DFT results

Calculations on a (1 1 2)-oriented surface of kesterite-type ZnAg2GeS4 (terminated by S over 2 S, from the bulk band edges) with r²SCAN yield a surface ionization energy of 6.41 eV.
Calculations on a (10-14)-oriented surface of rhombohedral SmTlSe2 (R-3m) (terminated by Se over TlSm, from the bulk band edges) with HSE (remark: 4f levels left out) yield a surface ionization energy of 4.29 eV.
With LDA, we obtain for a (001)-cut slab of ZrMgN2 (thickness ≈ 11 Å, indexed as {11-20} in the underlying hexagonal cell, Cd substituted for the outermost Mg) an ionization potential of 4.11 eV.
With HSE, we obtain for a (1 0 0)-oriented surface of tetragonal ZnSrPF (P4/nmm) (terminated by ZnSrPF over ZnSrPF, from the bulk band edges) a surface ionization energy of 4.07 eV.
With r²SCAN, we obtain for a (1 1 0)-oriented surface of orthorhombic SnZnNaAs (P212121) a surface ionization energy of 3.62 eV.
Calculations on a freestanding sheet of orthorhombic antimony trisulfide (layer number N = 1) with rev-vdW-DF2 yield a surface ionization energy of 5.61 eV.
With HSE, we obtain for the (11-20) surface of Nd3UO6Cl3 (P63/m) (ending in Cl over Cl, half a plane of Nd, 2 O and Nd, from the bulk band edges) (remark: 4f levels left out) a surface ionization energy of 6.84 eV.
Calculations on a (0 1 0)-oriented surface of orthorhombic ScY2N3 (Immm) (terminated by ScY2N3 over ScY2N3, from the bulk band edges) with HSE yield a surface ionization energy of 3.75 eV.